According to HSE06, Fe2P-type Pt2Ge [P-62m] has a unit cell volume of 137.6 Å³ and a number of formula units Z of 3.

According to PBEsol, InTe [I4/mcm] has a conventional cell volume (Z = 8) of 489.5 Å³.

According to r2SCAN+SOC, SrZn$_5$ [P6/mmm] has a unit cell volume (Z = 1) of 109.1 Å³ and a volume per atom of 18.18 Å³.

According to HSE06, silver thioaluminate (AgAlS$_2$) [Cmmm] has a unit cell volume of 367.2 Å³ and a number of formula units Z of 4.

According to r2SCAN, AgAu3Al2 [C2/m] has a cell volume V (24 atoms) of 409.7 Å³.

According to r2SCAN, Y$_4$Ni$_2$InGe$_4$ [C2/m] has a conventional cell volume of 436.3 Å³ and a number of atoms in the cell of 22.

According to LDA, LiCaCoH$_6$ [F-43m] has a cell volume of 286.9 Å³, a number of formula units Z of 4 and a volume per atom of 7.971 Å³.

According to r2SCAN, TmBiO$_3$ [R3c] has a unit cell volume (hexagonal axes, 30 atoms) of 457.5 Å³.